Simulation summary

With HSE, we obtain for Cs3TlMn2Cl9 in P-3m1 a highest Mn on-site moment magnitude within atom-centered spheres of 4.40 μ_B and a highest Tl on-site moment magnitude within atom-centered spheres of 0.24 μ_B.

Calculations on Rb3Zn7TlSn6Sb10 in R3c (temperature: 300) with Boltzmann equation in r2SCAN yield an average κL (r2SCAN, 300 K) of 0.42 W/mK, a κ_lat along the lowest-conductivity axis (T = 300 K, BTE, r²SCAN) of 0.40 W/mK, a κph anisotropy ratio (max/min, 300 K, r2SCAN-BTE) of 1.04, a ⟨Γ/ω⟩ (phonon BTE, r2SCAN, 300 K) of 3.20 % and a wave-like tunneling fraction of the lattice thermal conductivity at room temperature from the Boltzmann transport equation with r2SCAN of 33.00 %.

Calculations on Rh5Pt in Cmmm with PBEsol+SOC yield a near-Fermi-level density of states (DOS, window half-width ≈ 0.2 eV) of 1.447 states/eV per atom.

Calculations on CaTaWO6 in P42nm (at T = 600 K) with r2SCAN+U yield a phonon frequency at which cumulative κ_lat reaches 50% of the total of 61 1/cm and a phonon frequency at which cumulative κ_lat reaches 90% of the total of 209 1/cm.

With r²SCAN, we obtain for N on O's site next to N on O's site in rhombohedral LaAlO3 in R-3c a pairing energy (N_O^0 + N_O^0 → (N_O–N_O)^0, energy cost of separating the pair) of 0.83 eV.

With r²SCAN, we obtain for Na2S in P63/mmc a conduction-band effective mass parallel to the ab plane of 0.28 m0 and an effective mass of electrons along the crystallographic c axis of 0.29 m0.

With r²SCAN, we obtain for 6H-SiC in P63mc (+1% biaxial strain in the (10-10) plane, other dimensions held) a total (electronic + ionic) dielectric constant of 10.0. As measured, unstrained SiC (6H, P63mc) has a static permittivity of 9.7 (298 K).

With r2SCAN shifted to the HSE06 gap, we obtain for Li2HoIO6 in R-3 a static index of refraction (electronic only) of 1.81, an optical permittivity ε_opt of 3.29, a n at 589 nm of 1.84, a Δn(λ → ∞) of 0.021, a birefringence at a wavelength of 589 nm of 0.022 and an Abbe no. of 48.